Computed values

Within DFT-r2SCAN, BiPtSe (P3m1) is found to have a states at Fermi level with spin-orbit coupling of 0.49 per eV per atom.

Within DFT-r2SCAN, PtIrWNb (Pmmm, No. 47) is found to have a states at Fermi level with spin-orbit coupling of 0.45 per eV per atom and a cohesive energy with spin-orbit coupling of 6.84 eV/atom.

Within r²SCAN+rVV10, K2PuSnTe4 (P2/m) is found to have a states at Fermi level with spin-orbit coupling of 0.41 per eV per atom.

ScTl2SbTe4 (P2/m, No. 10) was studied in r²SCAN+rVV10, where its states at Fermi level with spin-orbit coupling equals 0.008 per eV per atom.

IrLaSb2 (Cmmm, No. 65) was studied in r²SCAN+rVV10, where its states at Fermi level with spin-orbit coupling equals 0.12 per eV per atom.

Within DFT-r2SCAN, Pt2Pd4Y2B (P4/mmm, No. 123) is found to have a states at Fermi level with spin-orbit coupling of 0.33 per eV per atom.

In3AgSb2Te2 (P-4m2, No. 115) was studied in r²SCAN+rVV10, where its states at Fermi level with spin-orbit coupling equals 0.006 per eV per atom.

Pt5CuZn6 (Cmmm) was studied in DFT-r2SCAN, where its states at Fermi level with spin-orbit coupling equals 0.23 per eV per atom and its cohesive energy with spin-orbit coupling equals 3.73 eV/atom.

Sc12Ni6Au (Im-3) was studied in DFT-r2SCAN, where its states at Fermi level with spin-orbit coupling equals 0.92 per eV per atom.

Within DFT-r2SCAN, Ni12TaHf3 (P4/mmm, No. 123) is found to have a states at Fermi level with spin-orbit coupling of 0.61 per eV per atom and a cohesive energy with spin-orbit coupling of 5.42 eV/atom.

Within DFT-r2SCAN, Sn3Pt4RhLa2 (P-4m2, No. 115) is found to have a states at Fermi level with spin-orbit coupling of 0.54 per eV per atom.

Within DFT-r2SCAN, SnAuLa4 (P21/m, No. 11) is found to have a states at Fermi level with spin-orbit coupling of 0.92 per eV per atom.

PtWZr2 (P4/mmm, No. 123) was studied in DFT-r2SCAN, where its states at Fermi level with spin-orbit coupling equals 0.63 per eV per atom and its cohesive energy with spin-orbit coupling equals 6.47 eV/atom.

PbPd5Si (P4/mmm, No. 123) was studied in DFT-r2SCAN, where its states at Fermi level with spin-orbit coupling equals 0.15 per eV per atom.

PuPd2Si2 (I4/mmm) was studied in DFT-r2SCAN, where its states at Fermi level with spin-orbit coupling equals 0.67 per eV per atom.

Within DFT-r2SCAN, Pt9CrNb2 (P4/mmm, No. 123) is found to have a states at Fermi level with spin-orbit coupling of 0.29 per eV per atom and a cohesive energy with spin-orbit coupling of 5.77 eV/atom.

Within DFT-r2SCAN, Ca3Rh2Au (P4/mmm) is found to have a states at Fermi level with spin-orbit coupling of 0.40 per eV per atom.

Within r²SCAN+rVV10, TaS4I (C2/c, No. 15) is found to have a states at Fermi level with spin-orbit coupling of 0.06 per eV per atom.

PtPdNb (Pmmm, No. 47) was studied in DFT-r2SCAN, where its states at Fermi level with spin-orbit coupling equals 0.59 per eV per atom.

Nb2AuC (R3m) was studied in DFT-r2SCAN, where its states at Fermi level with spin-orbit coupling equals 0.69 per eV per atom.

WRu4Al3 (I4/mmm) was studied in DFT-r2SCAN, where its states at Fermi level with spin-orbit coupling equals 0.27 per eV per atom and its cohesive energy with spin-orbit coupling equals 6.01 eV/atom.

Within DFT-r2SCAN, CoRh3Ir4 (C2/m) is found to have a states at Fermi level with spin-orbit coupling of 0.99 per eV per atom and a cohesive energy with spin-orbit coupling of 5.76 eV/atom.

Within DFT-r2SCAN, ZnNi2Hf2 (P4/mbm, No. 127) is found to have a states at Fermi level with spin-orbit coupling of 0.74 per eV per atom and a cohesive energy with spin-orbit coupling of 4.98 eV/atom.

Within DFT-r2SCAN, PtNi6Ca3B2 (R-3m, No. 166) is found to have a states at Fermi level with spin-orbit coupling of 0.17 per eV per atom and a cohesive energy with spin-orbit coupling of 4.74 eV/atom.